Calculated properties

When LaCuO$_2$ (space group P6$_3$/mmc) is calculated with r2SCAN meta-GGA, the elastic tensor component C$_{11}$ is 162 GPa, the elastic tensor component C$_{12}$ is 70.0 GPa, the elastic tensor component C$_{13}$ is 78.2 GPa, the elastic tensor component C$_{33}$ is 206 GPa and the elastic tensor component C$_{44}$ is 10.5 GPa. We ran r2SCAN+rVV10 shifted to the HSE06 gap on BaSb$_2$Se$_4$ (space group P2$_1$/c) and found that its long-wavelength limit of the optical refractive index n$_∞$ is 3.16, its optical dielectric constant is 10.0, its index of refraction at 589 nm is 4.10, its Δn (long-wavelength limit) is 0.455, its birefringence Δn at 589 nm is 1.313 and its optical absorption edge at 1 μm⁻¹ (direct transitions only) is 1.90 eV. When Ba$_3$Pd$_4$Ge$_2$ (space group C2/m) is calculated with r2SCAN meta-GGA, the mean imaginary part of the interband dielectric function from 800 to 2500 nm is 24. We ran r2SCAN meta-GGA on ordered Zn$_{0.5}$Mg$_{0.5}$Se$_{0.25}$Te$_{0.75}$ (space group R3m) (-1% [11$\bar{2}$0] uniaxial strain) and found that its lowest zone-center optical phonon frequency (negative if imaginary) is 31.61 cm-1. We ran HSE06 hybrid DFT on Pb$_2$EuI$_6$ (space group R$\bar{3}$m) and found that its computed smallest valence-to-conduction band separation at the same k-point is 2.21 eV. We ran r2SCAN meta-GGA on RbBO$_2$ (space group R$\bar{3}$c) (for T = 300 K) and found that its C$_V$ is 1.70 MJ/(m³ K) and its cubic anharmonicity of the forces at classical thermal amplitudes as a percentage of the harmonic term is 15. When Ba$_3$Au$_3$Zn$_2$ (space group Cmcm) is calculated with r2SCAN meta-GGA, the G is 11.2 GPa, the elastic modulus is 30.0 GPa, the Poisson coefficient is 0.34, the mass per unit volume is 7.95 g/cm³, the modulus of hydrostatic compression is 30.8 GPa and the universal anisotropic index is 0.28. We ran r2SCAN+rVV10 on Cs$_3$SrSn$_2$Br$_9$ (space group P$\bar{3}$m1) and found that its electron eff. mass (ab plane) is 0.43 m0 and its effective mass of electrons along the crystallographic c axis is 0.62 m0. We ran r2SCAN meta-GGA on BaIr2Al9 (space group P6/mmm) (remark: metallic, and in good metals electrons carry most of the heat) and found that its K/G is 1.53, its longitudinal sound velocity v$_L$ is 5.67 km s⁻¹, its transverse sound velocity is 3.35 km s⁻¹, its mean sound velocity v$_m$ is 3.71 km s⁻¹, its Debye temperature (Θ$_D$) is 411 K and its κ$_{ph}$,min is 0.95 W m⁻¹ K⁻¹. When Tl$_2$Ba$_2$O$_5$ (space group Pnma) is calculated with r2SCAN meta-GGA, the elastic tensor component C$_{44}$ is 30.2 GPa, the elastic tensor component C$_{55}$ is 32.7 GPa and the elastic tensor component C$_{66}$ is 30.7 GPa. When TiGeO$_4$ (space group Cmmm) is calculated with r2SCAN meta-GGA, the pressure dependence ∂ν$_i$/∂P of the highest-frequency vibration is 5.2 cm-1/GPa, the mode Grüneisen parameter γ(ω$_{max}$) is 1.50, the minimum mode Grüneisen parameter for frequencies at or above 50 cm-1 is -4.0 and the incompressibility is 236 GPa. When In$_2$GeS (space group Pna2$_1$) (temperature: 900, bands: hse06, carriers: holes, doping: 19) is calculated with perturbation theory (r2SCAN), the ε$_∞$ (AMSET input) is 11.4. We ran r2SCAN+U+rVV10 on Cs$_4$VCl$_6$ (space group P4/mnc) and found that its mean atoms-in-molecules (AIM) basin volume for Cs is 37.9 Å3, its mean atoms-in-molecules (AIM) basin volume for V is 11.9 Å3 and its mean atoms-in-molecules (AIM) basin volume for Cl is 34.1 Å3. We ran r2SCAN+rVV10 on Pb(HCO$_2$)$_2$ (space group P2$_1$2$_1$2$_1$) and found that its mass per unit volume is 4.81 g/cm³, its formation energy with respect to competing phases is 133 meV atom⁻¹ and its cohesion energy is 4.92 eV atom⁻¹. We ran HSE06 + SOC on conduction electrons in CaAsO$_3$ (space group P$\bar{1}$) and found that its thermoelectric power (TEP) at 900 K with doping of 1e+18 per cubic centimetre is -762 uV/K, its thermoelectric power (TEP) at 900 K with doping of 1e+19 per cubic centimetre is -564 uV/K, its thermoelectric power (TEP) at 900 K with doping of 1e+20 per cubic centimetre is -367 uV/K and its thermoelectric power (TEP) at 900 K with doping of 1e+21 per cubic centimetre is -176 uV/K. We ran GGA-PBEsol on CrMn$_2$Ga (space group P4/mmm) (remark: doubtful) and found that its formation energy is -0.1 eV atom⁻¹. When Ag$_2$FeF$_5$ (space group Immm) is calculated with r2SCAN+U, the RMS atomic displacement (F, a axis, 298 K) is 0.137 Å, the rms displacement of F along the b axis at 298 K is 0.142 Å and the u$_{rms}$,∥c(F, 298 K) is 0.155 Å. We ran r2SCAN meta-GGA on Pd$_7$Bi$_2$ (space group P4$_2$/mnm) and found that its CIELAB lightness L* is 82, its CIELAB a* is 1, its CIELAB b* is 3 and its C*$_{ab}$ is 3. We ran PET-OMat-S (machine-learned potential) on CaAu$_5$Zn (space group I$\bar{4}$m2) and found that its C$_{44}$ is 13.98 GPa and its Hill-averaged Poisson ratio is 0.418. When Hf$_2$NiGa$_3$ (space group Cm) is calculated with r2SCAN meta-GGA, the density of states at the Fermi energy including spin-orbit interaction is 0.41 per eV per atom. We ran HSE06 + SOC on electrons in In5S5Br (space group Pmn21) and found that its thermoelectric power (TEP) at 300 K with doping of 1e+18 per cubic centimetre is -515 uV/K, its thermoelectric power (TEP) at 300 K with doping of 1e+19 per cubic centimetre is -320 uV/K, its thermoelectric power (TEP) at 300 K with doping of 1e+20 per cubic centimetre is -142 uV/K and its thermoelectric power (TEP) at 300 K with doping of 1e+21 per cubic centimetre is -17 uV/K. We ran r2SCAN meta-GGA on ordered LaIn$_{0.8}$Al$_{0.2}$ (space group P4/mmm) and found that its elastic tensor component C$_{11}$ is 64.4 GPa, its elastic tensor component C$_{12}$ is 43.1 GPa, its elastic tensor component C$_{13}$ is 46.7 GPa, its elastic tensor component C$_{33}$ is 62.2 GPa, its elastic tensor component C$_{44}$ is 41.4 GPa and its elastic tensor component C$_{66}$ is 43.1 GPa. We ran r2SCAN meta-GGA on Pd5AuAs (space group P4/mmm) and found that its density of states at the Fermi energy including spin-orbit interaction is 0.43 per eV per atom. When NbCo$_2$Zn (space group Fm$\bar{3}$m) (ε$_{biax}$ = +1.2% in the (001) plane) is calculated with r2SCAN meta-GGA, the lowest zone-center optical phonon frequency (negative if imaginary) is 202.7 cm-1. When Ru$_5$IrNi$_3$ (space group P31m) is calculated with AM05, the V/N is 13 A^3/atom. When Li$_3$Mg$_2$MoO$_6$ (space group C2/m) is calculated with r2SCAN+U, the mean atoms-in-molecules (AIM) basin volume for Li is 3.0 Å3, the mean atoms-in-molecules (AIM) basin volume for Mg is 4.4 Å3, the mean atoms-in-molecules (AIM) basin volume for Mo is 9.1 Å3 and the mean atoms-in-molecules (AIM) basin volume for O is 14.0 Å3. When W substituting for Mo in MoNi5 (space group F-43m) (1 in 4) is calculated with HSE06 hybrid DFT, the DOS near E$_F$ (about ±0.4 eV) is 0.602 states/eV per atom. We ran r2SCAN meta-GGA on Mn5GaS8 (space group F-43m) and found that its G is 18.9 GPa, its elastic modulus is 52.2 GPa, its Poisson coefficient is 0.38, its mass per unit volume is 3.78 g/cm³, its modulus of hydrostatic compression is 75.5 GPa and its universal anisotropic index is 6.1. We ran r2SCAN meta-GGA on Ni2IrPdSi2 (space group P4mm) and found that its optical reflectivity R at 450 nm is 49 %, its optical reflectivity R at 550 nm is 49 %, its optical reflectivity R at 633 nm is 51 % and its optical reflectivity R at 650 nm is 52 %. We ran r2SCAN meta-GGA on Zr$_2$Ir$_2$In (space group P4/mbm) and found that its magnetic moment is 0.0 μ_B/atom. We ran r2SCAN meta-GGA on stannite Cu$_2$HgSnSe$_4$ and found that its average Bader charge of Cu is 0.43 e, its average Bader charge of Hg is 0.41 e, its average Bader charge of Sn is 1.20 e and its average Bader charge of Se is -0.62 e. When a (110)-oriented slab of Sc$_2$PtPd (~9 Å thick, outermost Pd replaced by Ni) is calculated with HISS+SOC, the computed energy gap is 0.0 eV.